When NdNiRuSbAs (P4/nmm, No. 129) is calculated with r²SCAN (remark: 4f moments left out), the magnetic moment is 0.00 μB per formula unit. When Sr$_2$BiNiO$_6$ (P2$_1$/c, No. 14) is calculated with r²SCAN, the net magnetic moment is 1.0 μB/formula unit. We ran r²SCAN on BaHgGe$_2$O$_6$ (P1, No. 1) and found that its magnetic moment is 0.00 μB/formula unit. When MnVO3 (R-3) is calculated with PBE (remark: other calculations of this phase find no net moment), the total spin moment is 4.0 μB per formula unit. We ran r²SCAN on La$_2$OsSiAs (P4/nmm, No. 129) and found that its total magnetic moment is 0.35 μB/formula unit. We ran HSE06 on B19 TiAu martensite (remark: other calculations of this phase find no net moment) and found that its net magnetic moment per f.u. is 1.34 μ_B. We ran r²SCAN on Sc2TiRh5B2 (P4/mbm) and found that its magnetic moment is 0.00 μB/formula unit. When LaInGa$_2$O$_6$ (Ibca, No. 73) is calculated with r²SCAN, the magnetic moment is 0.00 μB/formula unit. When Fe2Co9Cu (P4/mmm) is calculated with LDA (remark: another spin order may be lower), the net magnetic moment is 18.54 μB/formula unit. When Fe$_3$CrO$_6$ (R$\bar{3}$, No. 148) is calculated with r2SCAN+U, the magnetic moment per formula unit is 2.0 μB. When La$_3$Mn$_2$N$_5$ (Immm, No. 71) is calculated with HISS (remark: not the ground state), the magnetic moment is 8.0 μB/formula unit. When ScMnFe (Cmcm, No. 63) is calculated with r²SCAN, the net magnetic moment per f.u. is 1.6 μ_B. When CuHgNb$_2$S$_4$ (R3m, No. 160) is calculated with r²SCAN, the M$_{tot}$ is 0.00 μB per formula unit. When BaCaPtAs$_2$ (Cmcm, No. 63) is calculated with r²SCAN, the magnetic moment is 0.00 μB per formula unit. We ran r²SCAN on SrCa$_2$Ni$_3$O$_6$ (Cmmm, No. 65) (remark: another spin order may be lower) and found that its M$_{tot}$ is 2.52 μB per formula unit. We ran LDA (VWN) on FeCoNi (Pnma, No. 62) (remark: another spin order may be lower) and found that its total spin moment is 4.49 μB/formula unit. We ran PBEsol on H12CrAs4Cl2I (C2/m) (remark: another spin order may be lower) and found that its M$_{tot}$ is 3.0 μB per formula unit. We ran r²SCAN on Y$_8$P$_3$S$_4$ (R$\bar{3}$m, No. 166) and found that its total magnetic moment is 0.00 μB per formula unit. We ran r2SCAN+U on cryolite-type trisodium hexafluorochromate (remark: the magnetic order is undecided) and found that its net moment is 3.0 μB/formula unit. When Cs$_3$BiBr$_6$ (cesium hexabromobismuthate(III)) (P2$_1$/c, No. 14) is calculated with PBE, the M$_{tot}$ is 0.00 μB per formula unit. When Tl2MnSiSe4 (I-42m) is calculated with LDA, the M$_{tot}$ is 0.00 μB per formula unit. We ran HSEsol on CuCrO$_2$ (copper(I) chromite) (R$\bar{3}$m, No. 166) (remark: in its own antiferromagnetic order) and found that its total spin moment is 0.00 μB per formula unit. We ran AM05 on L21 TiCo$_2$Al and found that its total magnetic moment is 0.69 μB/formula unit. We ran PBEsol on CuFeOS (Pm, No. 6) and found that its total spin moment per formula unit is 0.00 μB. We ran r2SCAN+rVV10 on MgCdTe2 (Pmc21) and found that its magnetic moment is 0.00 μB per formula unit. We ran r²SCAN on Cu$_7$Co (I4/mmm, No. 139) and found that its magnetic moment is 0.00 μB/formula unit. We ran r²SCAN on GeTe2 (P21/c) and found that its total spin moment is 0.00 μB per formula unit. When As$_2$O$_3$ (diarsenic trioxide) (C2, No. 5) is calculated with r2SCAN+rVV10, the magnetic moment is 0.00 μB per formula unit. When VFeCoSi (F$\bar{4}$3m, No. 216) is calculated with r²SCAN, the net moment is 1.99 μB/formula unit. When HfTiBi (I4/mmm, No. 139) is calculated with r²SCAN, the magnetic moment is 0.00 μB/formula unit. We ran r2SCAN+rVV10 on Ag2Ge2RuS5 (P21) (remark: the magnetic order is undecided) and found that its magnetic moment per formula unit is 0.19 μB. We ran r²SCAN on FeRhNi6 (Fmmm) (remark: another spin order may be lower) and found that its net magnetic moment is 8.23 μB per formula unit.